Calculated properties

1. rhombohedral Bi2NiTiO6 (R3): r²SCAN+U spontaneous polarization 100 μC cm⁻², upper bound on the polarization switching barrier 48.3 meV per atom, upper limit on the depth of the polar energy well 29.6 meV per atom, upper bound on the ideal switching field 20.4 MV/cm, nonpolar reference energy per atom above the polar state 29.6 meV per atom